Calculated properties

Compound & Symmetry & Case & Theory & Remark & Calculated VBM–CBM gap [eV] \\
\hline
rubidium lithium plutonium bromide (RbLiPu$_{2}$Br$_{8}$) & #10 & - & hybrid DFT (HSE06) & - & 3.06 \\
sodium uranium niobium oxide (Na$_{2}$UNbO$_{6}$) & #99 & - & hybrid DFT (HSE06) & - & 3.59 \\
CaMgAgLa & F-43m & - & WC & - & 0.00 \\
nickel dinitrate & #205 & - & r2SCAN+U & - & 3.83 \\
Ca4Cu8SnGeAs6 & I-42m & - & HSE03 & - & 0.00 \\
HgInPS & #8 & - & hybrid DFT (HSE06) & - & 0.91 \\
monoclinic UK3Cl6 & P21/c & - & hybrid DFT (HSE06) & - & 3.13 \\
Ca-Hg-Sn compound Ca$_{4}$HgSn$_{2}$ & #166 & - & HSE12s & - & 0.00 \\
strontium silver oxide (SrAgO$_{2}$) & #123 & +1.6% uniaxial strain along [001], other dimensions held & HISS & - & 0.00 \\
triclinic CeCl6F2 & P-1 & - & hybrid DFT (HSE06) & - & 1.68 \\
YCu2ScTe4 & P2/m & - & hybrid DFT (HSE06) & - & 0.73 \\
rubidium cadmium fluoride (Rb$_{5}$CdF$_{8}$) & #82 & - & hybrid DFT (HSE06) & - & 0.00 \\
CuInTiS3 & Cmcm & - & hybrid DFT (HSE06) & - & 0.37 \\
sodium lithium titanium selenide (NaLi$_{3}$TiSe$_{4}$) & #215 & - & hybrid DFT (HSE06) & - & 3.15 \\
NbRu2P12 & C2/c & - & hybrid DFT (HSE06) & - & 0.00 \\
C$_{6}$H$_{5}$O$_{4}$N$_{3}$ & #14 & - & hybrid DFT (HSE06) & - & 2.71 \\
dihafnium silicide & #140 & (100)-oriented surface, 9.8 Å film & hybrid DFT (HSE06) & - & 0.00 \\
SnGeSiO$_{6}$ & #149 & -3% biaxial strain in the (0001) plane & DD-r2SCANH & - & 6.25 \\
Sr-Al compound Sr$_{2}$Al$_{7}$ & #164 & - & DFT (r2SCAN) & - & 0.00 \\
Pd4Ag5 & Immm & on the lattice of Pd4Cu5 & HLE17 & - & 0.00 \\
Cd$_{2}$I$_{3}$Br & #25 & - & hybrid DFT (HSE06) & - & 3.01 \\
manganese aluminum boride (MnAlB) & #12 & - & r2SCAN+rVV10 & doubtful: the gap is so narrow that the bands may be crossed or inverted & 0.09 \\
K2OsO2(OH)4 & I4/mmm & - & hybrid DFT (HSE06) & - & 1.79 \\
CsRbLiInH$_{6}$ & #156 & +0.8% biaxial strain in the (0001) plane & hybrid DFT (HSE06) & - & 2.57 \\